compound, space group, functional, result
zinc blende BeS, -, DFT-PBEsol, volume of the unit cell 113.5 Å³; number of formula units Z 4
tetragonal Sn2GePb, I-42d, DFT-r2SCAN, volume of the conventional unit cell 532.8 Å³; number of atoms in the cell 16
tetragonal Ba6SrMg, I4/mmm, DFT-r2SCAN, unit-cell volume (16 atoms) 941.4 Å³
hexagonal BaCuP, P63/mmc, DFT-PBEsol, unit cell volume 134.4 Å³; number of formula units Z 2; volume per atom 22.40 Å³
orthorhombic SrYCuTe2S, Cmcm, r2SCAN+rVV10, conventional cell volume (24 atoms) 626.4 Å³; volume per atom 26.10 Å³
trigonal GeSc4Te7, P-3m1, rVV10, unit-cell volume (12 atoms) 363.7 Å³
SrSe4, C2/c, DFT-PBEsol, volume of the conventional unit cell 508.6 Å³; number of atoms in the cell 20; volume per atom 25.43 Å³
orthorhombic MgScPd5Pt, I212121, DFT-r2SCAN, conventional cell volume 494.3 Å³; number of formula units Z 4
RePt7, Fm-3m, DFT-r2SCAN, unit cell volume (32 atoms) 487.4 Å³
orthorhombic TiTaSi2, Pmmm, SCAN, unit-cell volume (4 atoms) 59.88 Å³
monoclinic ZnHfN, Pc, DFT-r2SCAN, unit cell volume 1002 Å³; number of atoms in the cell 78
orthorhombic Ga6P5As, Pmm2, PBEsol+D3(BJ), cell volume V (Z = 1) 245.8 Å³